Simulation summary

1. Al₂CaN₄Ti [Pc]: HSE06 net moment 0.00 μB per atom
2. YMo6Se4S4 [P1]: r2SCAN electrons per atom (filled shells, Y 4d) 1.7, electrons per atom (filled shells, Mo 4d) 5.2, band centre from the Fermi level (filled shells, Mo 4d) -2.52 eV, electrons per atom (filled shells, Se 4p) 4.4, band centre from the Fermi level (filled shells, Se 4p) -3.55 eV, electrons per atom (filled shells, S 3p) 4.5
3. PaHBr2 [R3m]: r2SCAN+rVV10 states at Fermi level with spin-orbit coupling 0.05 per eV per atom
4. CH₄BaN₆O₄ [P1̄]: r2SCAN+rVV10 energy of formation -0.70 eV per atom
5. Fe₆PdPt [Cm]: PBEsol density of states within about 0.4 eV of the Fermi level 1.195 states/eV per atom, spin polarisation near the Fermi level -36.25 %, largest spin moment on one atom 2.680 μB
6. Ti3NbAl2Ru6 [C2/m]: BLYP density of states within about 0.4 eV of the Fermi level 0.348 states/eV per atom
7. TaFe2Ru [P4mm]: r2SCAN states at the Fermi level per eV per atom of its element (Ta 5d) 0.17, states at the Fermi level per eV per atom of its element (Fe 3d) 0.15, states at the Fermi level per eV per atom of its element (Ru 4d) 0.28
8. BaH₂O₁₄P₄Si [P1̄], p-type carriers: HSE06 + SOC (remark: The holes are so heavy that they may hop rather than move in bands, which the calculation assumes) Seebeck coefficient at 900 K (doping 1e+18 per cm³) 834 μV/K, Seebeck coefficient at 900 K (doping 1e+19 per cm³) 635 μV/K, Seebeck coefficient at 900 K (doping 1e+20 per cm³) 437 μV/K, Seebeck coefficient at 900 K (doping 1e+21 per cm³) 238 μV/K
9. film of dirhodium phosphide (110) on ruthenium dioxide (100): r2SCAN+rVV10 work of separation 1.78 J/m², shortest distance across 1.67 Å, contact potential -0.916 eV
10. Ca₂MgSe₃ [Cc]: MACE-MPA-0 (machine-learned potential) shear modulus (Hill average) 6.89 GPa, Young's modulus (Hill average) 19.39 GPa, highest zone-centre vibration of the computed cell 243.2 cm⁻¹, energy of mixing from MgSe and CaSe in the F-43m structure 18.05 meV/atom, Poisson's ratio (Hill average) 0.407, longitudinal speed of sound in a polycrystal 3.892 km/s
11. Ca₂Cu₃Si₄Zn [P4̄m2]: r2SCAN interband ε2 (3 eV) 14, interband ε2 (5 eV) 8.3
12. BiO₆TaZr [P3̄1c], at T = 300 K: r2SCAN cubic forces at classical thermal displacements percent of harmonic 14, four phonon percent of heat carrying phonons scattering 21, tunnelling percent of conductivity 40
13. Ru₃Ti₅ [P4/mmm]: MACE-MPA-0 (machine-learned potential) shear modulus (Hill average) 83.20 GPa, Young's modulus (Hill average) 217.7 GPa, elastic constant C11 357.8 GPa, elastic constant C12 94.62 GPa, elastic constant C13 112.3 GPa, elastic constant C33 349.2 GPa
14. amorphous tin indium silicon tungsten oxide (In/(Sn+In+Si+W) = 0.17, Si/(Sn+In+Si+W) = 0.1, W/(Sn+In+Si+W) = 0.09): r2SCAN (remark: a learned potential made the glass) static dielectric constant 15.4
15. HfP [R3m]: r2SCAN wavelength (dip in reflectance) 420 nm, reflectance (dip in reflectance) 41 %
16. Y₀.₅Lu₁.₅O₃ [Ia3̄], randomly substituted solid solution: r2SCAN volume 14.2 Å³ per atom
17. In₂Ni [Fm3̄m]: PBEsol volume 19.2 Å³ per atom
18. AsCu₅Pd₄ [C2/m]: r2SCAN states at the Fermi level 0.33 per eV per atom
19. BiIO₃Te [P2₁/c]: r2SCAN+rVV10 hole mass (at 4° from c) 1.1 m_e, hole mass (along b) 8.4 m_e, hole mass (at 4° from the normal to the bc plane) 11 m_e
20. magnesium wolframate [P2/c], (001) surface, outermost layer O, subsurface O: r2SCAN tensile surface stress averaged over directions 1.3 N/m
21. CoCr₂Ir₅ [Amm2]: r2SCAN elastic constant (C11) 491 GPa, elastic constant (C12) 100 GPa, elastic constant (C13) 138 GPa, elastic constant (C22) 493 GPa, elastic constant (C23) 138 GPa, elastic constant (C33) 489 GPa
22. FeH₂Li₃O₁₀P₂V [P1]: r2SCAN+U shifted to the HSE06 gap refractive index at 589 nm (at 37° from b) 1.71, refractive index at 589 nm (at 36° from a) 1.74, refractive index at 589 nm (at 14° from c) 1.81
23. Bi₂NiS₅ [P2/m]: r2SCAN+rVV10 largest atomic moment 1.29 μB, magnetisation 0.00 T, size of the spin polarisation at Fermi level 93 %
24. C₁₆H₁₅N₃OS [P1̄]: r2SCAN+rVV10 volume 9.7 Å³ per atom
25. CuGe₅Y₈ [I4̄]: r2SCAN plasma frequency 1.29 eV, rms Fermi velocity 1.98 ×10⁵ m/s, resistivity times mean free path 67.9 ×10⁻¹⁶ Ω m², lowest plasma frequency 1.09 eV, highest plasma frequency 1.37 eV, resistivity times mean free path along best axis 58.6 ×10⁻¹⁶ Ω m²
26. Cd₅SeTe₄ [I4̄], [110]–[001] shear strain: +2.25%: PET-MAD-S 1.6+D3(BJ) (machine-learned potential) energy relative to the unstrained cell 1.041 meV/atom, shear stress 0.435 GPa
27. Ba₃MgO₉Te₂ [P3̄m1]: r2SCAN elastic constant (C11) 221 GPa, elastic constant (C12) 76.2 GPa, elastic constant (C13) 68.5 GPa, elastic constant (C33) 240 GPa, elastic constant (C44) 68.4 GPa, elastic constant (C14) 12.6 GPa
28. Pd3Au2 [P21/m]: r2SCAN plasma frequency 3.68 eV, rms Fermi velocity 2.69 ×10⁵ m/s, resistivity times mean free path 13.6 ×10⁻¹⁶ Ω m², lowest plasma frequency 3.38 eV, highest plasma frequency 4.09 eV, resistivity times mean free path along best axis 12.5 ×10⁻¹⁶ Ω m²
29. AuIn₄Ir [P4/mmm]: r2SCAN electrons per atom (filled shells, In 5p) 1.9, band centre from the Fermi level (filled shells, In 5p) -3.57 eV
30. Ba4CaTe5 [I4/mmm], +1.6% biaxial strain in the (110) plane: rev-vdW-DF2 energy relative to the unstrained cell 5.596 meV/atom, mean in-plane stress, positive in tension 1.295 GPa
31. Ga₂In₆O₈Pd [Fm3̄m], n-type conduction: r2SCAN + SOC highest power factor over relaxation time (300 K) 1.7 ×10¹⁰ W/(m K² s), highest power factor over relaxation time (600 K) 4.6 ×10¹⁰ W/(m K² s), highest power factor over relaxation time (900 K) 12 ×10¹⁰ W/(m K² s)
32. magnesium monoxide, diffusion of interstitial Cl, charge state -1: RPA+ on r2SCAN's orbitals (remark: this method missed its lab check) migration barrier (in all three dimensions) 0.99 eV